tetragonal KFeP [P4/nmm]
functional: r2SCAN meta-GGA
energy change from FM to the most stable non-FM ordering: -241 meV per magnetic atom

Ba2PdTeO6 [Fm-3m]
functional: r2SCAN meta-GGA
energy change from FM to the most stable non-FM ordering: -152.8 meV per magnetic atom

monoclinic V2PO4N [Cc]
functional: r2SCAN+rVV10
energy change from FM to the most stable non-FM ordering: -64 meV per magnetic atom

orthorhombic ThIn [Cmcm]
functional: r2SCAN meta-GGA
remark: the magnetic order is undecided
energy change from FM to the most stable non-FM ordering: 3.2 meV per magnetic atom

rhombohedral ZnFe2TcO6 [R3]
functional: r2SCAN meta-GGA
energy change from FM to the most stable non-FM ordering: -237 meV per magnetic atom

BiUTe [I4/mmm]
functional: r2SCAN+rVV10
energy change from FM to the most stable non-FM ordering: -5 meV per magnetic atom

rhombohedral FeBe3 [R-3m]
functional: r2SCAN meta-GGA
energy change from FM to the most stable non-FM ordering: 37 meV per magnetic atom

orthorhombic CrOsO4 [Pnc2]
functional: r2SCAN+U
energy change from FM to the most stable non-FM ordering: -166 meV per magnetic atom